Computed values

With r2SCAN, we obtain for rhombohedral Zn2In(BO3)Br2 [R3, No. 146] a unit cell volume (hexagonal axes, 27 atoms) of 628.3 Å³ and a volume per atom of 23.27 Å³.

Calculations on rhombohedral PaV3O6 [R3, No. 146] with r2SCAN yield a unit cell volume (hexagonal axes, Z = 3) of 346.2 Å³ and a volume per atom of 11.54 Å³.

With HSE06, we obtain for orthorhombic Rb2PdS2 [Immm, No. 71] a unit cell volume of 266.5 Å³ and a number of formula units Z of 2.

With MACE-MPA-0 (machine-learned potential), we obtain for tetragonal Hf3SnO8 [P-4m2, No. 115] a conventional cell volume (Z = 1) of 136.2 Å³ and a volume per atom of 11.35 Å³.

With WC, we obtain for cubic Ca3PBr3 [Pm-3m, No. 221] a cell volume V (7 atoms) of 196.3 Å³.

Calculations on cubic Sc4N3 [Pm-3m, No. 221] with PBEsol yield a volume of the unit cell (7 atoms) of 89.18 Å³.

Calculations on trigonal NaAgCdS2 [P3m1, No. 156] with r2SCAN yield a unit cell volume (Z = 1) of 108.8 Å³.

Calculations on pyrite-type PtP2 with HSE06 yield a unit cell volume (Z = 4) of 184.7 Å³ and a volume per atom of 15.39 Å³.

Calculations on monoclinic ZnTiAs2O6 [Pm, No. 6] with r2SCAN yield a conventional cell volume of 136.2 Å³ and a number of atoms in the cell of 10.

With r2SCAN, we obtain for triclinic Ca17CuMo5ReO36 [P1, No. 1] a conventional cell volume (Z = 1) of 827.4 Å³ and a volume per atom of 13.79 Å³.

With HSE06, we obtain for rhombohedral CdMn2SnO6 [R3, No. 146] a unit cell volume (hexagonal axes, Z = 3) of 345.2 Å³.

Calculations on cubic CdSc2O4 [Fd-3m, No. 227] with r2SCAN yield a unit cell volume (56 atoms) of 728.6 Å³.

Calculations on rhombohedral Ag8SF6 [R-3, No. 148] with SevenNet-0 (machine-learned potential) yield a unit cell volume (hexagonal axes) of 759.9 Å³, a number of atoms in the cell of 45 and a volume per atom of 16.89 Å³.

With r2SCAN+rVV10, we obtain for trigonal Na2EuYb2 [P-3m1, No. 164] a unit cell volume of 185.8 Å³ and a number of formula units Z of 1.

Calculations on Ga2Al3SbP4 [Cm] with N12 yield a cell volume V of 424.8 Å³, a number of atoms in the cell of 20 and a volume per atom of 21.24 Å³.

With PBEsol, we obtain for Ta2NbC3 [Immm] a conventional cell volume of 131.0 Å³, a number of formula units Z of 2 and a volume per atom of 10.92 Å³.